First-principles data

Ni1 Pt1 Rh1 Zn1 (F-43m, no. 216) was studied in r2SCAN, where its SOC-corrected cohesive energy equals 4.38 eV per atom.

Within r2SCAN, Li4PtSiO6 (C2) is found to have a SOC-corrected cohesive energy of 4.85 eV per atom.